| crystal | space group | system | theory | remark | result | lab value |
|---|---|---|---|---|---|---|
| monoclinic HfO2 | P21/c | Al on Hf's site next to In on Hf's site | DFT-HSE06 | the host may rearrange around Al_Hf–In_Hf(+1); a lower state of Al_Hf–In_Hf(+1) may be missing; the host may rearrange around Al_Hf(+1) | E_bind (Al_Hf⁺ + In_Hf⁰ ⇌ (Al_Hf-In_Hf)⁺, energy released on pairing) 1.65 eV | - |
| hafnium niobium fluoride HfNbF₆ | Fm3̄m, #225 | +0.5% equibiaxial strain in (111) | DFT-r2SCAN | - | DOS within ~0.2 eV of E_F 1.344 states/eV per atom; elastic strain energy -0.034 meV per atom; ⟨σ_∥⟩ (tension positive) -0.061 GPa | - |
| Cs2TlPb2F7 | C2/m | - | DFT-r2SCAN | - | occupation n_5p per Cs atom 5.9; occupied Cs 5p band centre relative to the VBM -7.38 eV; occupation n_6s per Tl atom 1.9; occupied Tl 6s band centre relative to the VBM -3.74 eV; occupation n_6p per Tl atom 0.4; occupied Tl 6p band centre relative to the VBM -3.78 eV | - |
| TeF4 | P212121 | (103) surface, ending in half a plane of F over F (out of TeF3), half a plane of Te2F2, TeF2 (out of TeF3), 2 F, 2 F, half a plane of F and 2 F | r²SCAN+rVV10 | - | directionally averaged tensile surface stress 0.1 N/m | - |
| LaPt₂(111) on top of WC(101̄0) | - | - | r²SCAN+rVV10 | - | interfacial work of separation 3.37 J m-2; closest atomic contact across the interface 2.06 Å; Φ(film) − Φ(substrate) -2.05 eV | - |
| yttrium sulfide fluoride | R3̄m, #166 | - | DFT-r2SCAN | - | electron band mass 0.66 m₀ | - |
| Sr-Sn compound SrSn₅ | P6/mmm, #191 | - | DFT-HSE06 | - | frequency of the lowest Γ-point optical mode (negative values denote imaginary frequencies) 38.24 cm-1 | - |
| MnPd2Pb | Fm-3m | - | DFT-HSE06 | - | net spin moment 1.16 μB/atom | - |
| neodymium vanadium oxide Nd₅V₂O₁₂ | P1̄, #2 | - | r²SCAN+U | 4f levels left out | energy above the hull (EAH) 20 meV per atom; crystal density 6.20 g/cm^3; net magnetisation without the 4f contribution 0.00 μB per formula unit | - |
| F₆FeKLiTl | F4̄3m, #216 | - | r²SCAN, quasi-harmonic to first order | - | average linear CTE at 300 K (r2SCAN) 37.8 ×10⁻⁶ K⁻¹; mode-averaged Grüneisen parameter at 300 K calculated with the r²SCAN functional 2.08; α_V B_T (300 K, r²SCAN) 5.68 MPa/K | - |
| lanthanum gallium carbide La₁₂Ga₆C | R3̄, #148 | - | DFT-r2SCAN | - | volume per atom 30.9 A^3/atom | - |
| cesium mercury selenide Cs₂Hg₃Se₄ | Ibam, #72 | - | DFT-HSE06 | - | calculated band gap E_g 2.26 eV | band gap 2.6 eV |
| V-Mn-Ir-Pt compound VMnIrPt | Pmmm, #47 | - | DFT-PBEsol | doubtful | DOS within ~0.2 eV of E_F 0.641 states/eV per atom; average v_F 4.131 10⁵ m/s; electron spin polarization in an energy window around E_F -19.93 %; Hill-averaged shear modulus G_H 173.5 GPa; E_VRH 425.2 GPa; largest local magnetic moment (spin contribution) 2.252 μ_B | - |
| iron cobalt germanide FeCo₂Ge₂ | Pmma, #51 | - | DFT-r2SCAN | - | calculated band gap E_g 0.00 eV | - |
| CaAgAuSi2 | I-4m2 | - | DFT-r2SCAN | - | reflectance trough wavelength 600 nm; dip reflectivity R_dip 34 % | - |
| YAgSSe | R-3m | - | DFT-PBEsol | - | frequency of the lowest Γ-point optical mode (negative values denote imaginary frequencies) 50.73 cm-1 | - |
| CaO₆TeTi | P312, #149 | Tb substituting for Ca, under the most favorable growth conditions for the defect | r²SCAN with HSE06 band edges | - | ΔE_f(q = +1) with the Fermi energy at the VBM -2.73 eV | - |
| Ag₄O₅Sb₂ | Pnna, #52 | - | DFT-r2SCAN | - | calculated band gap E_g 2.06 eV | - |
| calcium gallium nitride Ca₂GaN | Cmcm, #63 | - | DFT-r2SCAN | - | small-sphere absorption in water over the 400–700 nm range 21 μm²/μm³; small-sphere absorption in water over the 700–1350 nm range 6.5 μm²/μm³ | - |
| lithium calcium protactinium sulfide Li₃Ca₂PaS₆ | C2/m, #12 | - | DFT-r2SCAN | - | energy above the hull (EAH) 0.0 meV per atom; E_coh per atom 4.70 eV atom⁻¹; crystal density 3.47 g/cm^3; DFT+SOC formation energy -1.955 eV atom⁻¹ | - |
| chromium niobium nitride CrNbN | P4/nmm, #129 | - | DFT-r2SCAN | metallic, and in good metals electrons carry most of the heat | K/G 1.39; v_l 7.56 km/s; transverse sound velocity 4.58 km/s; average speed of sound 5.06 km/s; Θ_D 672 K; minimal lattice thermal conductivity (k_min) 1.8 W/mK | - |
| Nb₂AlC(0001) on top of KZnF₃(100) | - | - | r²SCAN+rVV10 | - | closest atomic contact across the interface 2.09 Å; potential step due to the interface dipole 1.17 eV | - |
| titanium tin oxide Ti₆Sn₂O | I4/mmm, #139 | - | DFT-r2SCAN | - | net spin moment 0.00 μB/atom | - |
| potassium copper oxide K₆Cu₂O₅ | C2/m, #12 | - | DFT-r2SCAN | - | electron effective mass m_e* at 7° to [101] 13 m₀; electron effective mass along [010] 44 m₀ | - |